Compound, Space group, Method, Result
Zn₃AuSc₂, Pmm2, r2SCAN, scandium 3d occupation number per atom 2.1; mean energy of the filled scandium 3d states measured from the Fermi level -1.89 eV; gold 5d occupation number per atom 9.6; mean energy of the filled gold 5d states measured from the Fermi level -5.16 eV; zinc 3d occupation number per atom 9.9; mean energy of the filled zinc 3d states measured from the Fermi level -7.38 eV
ScCsGeSe₃, P2₁/m, r2SCAN+rVV10, "selenium 4p occupation number per atom 4.7; selenium 4p band centre (filled states only, valence band top at zero) -2.51 eV"
Cs2AuVS4, Fddd, r2SCAN+rVV10, "sulfur 3p occupation number per atom 4.7; sulfur 3p band centre (filled states only, valence band top at zero) -2.69 eV"
Al₂PtCoFe₂Ti₂, P4̄m2, r2SCAN, platinum 5d occupation number per atom 8.9; mean energy of the filled platinum 5d states measured from the Fermi level -4.67 eV; aluminum 3p occupation number per atom 2.6; mean energy of the filled aluminum 3p states measured from the Fermi level -3.47 eV
Li₂RbAs, Pmmn, r2SCAN+rVV10, "rubidium 4p occupation number per atom 6.0; rubidium 4p band centre (filled states only, valence band top at zero) -12.14 eV; arsenic 4s occupation number per atom 1.7; arsenic 4s band centre (filled states only, valence band top at zero) -9.27 eV; arsenic 4p occupation number per atom 4.9; arsenic 4p band centre (filled states only, valence band top at zero) -1.19 eV"
ZnLa₂O₂, I4/mmm, r2SCAN, oxygen 2p occupation number per atom 4.7; mean energy of the filled oxygen 2p states measured from the Fermi level -5.00 eV
V2FeRuSb2, Pm, r2SCAN, vanadium 3d occupation number per atom 3.9; mean energy of the filled vanadium 3d states measured from the Fermi level -1.91 eV; iron 3d occupation number per atom 7.0; mean energy of the filled iron 3d states measured from the Fermi level -2.22 eV; ruthenium 4d occupation number per atom 7.6; mean energy of the filled ruthenium 4d states measured from the Fermi level -2.80 eV
Pt₃RhMg₂Si₄, P4̄m2, r2SCAN, rhodium 4d occupation number per atom 8.5; mean energy of the filled rhodium 4d states measured from the Fermi level -3.59 eV; platinum 5d occupation number per atom 9.0; mean energy of the filled platinum 5d states measured from the Fermi level -4.98 eV; silicon 3p occupation number per atom 3.0; mean energy of the filled silicon 3p states measured from the Fermi level -4.74 eV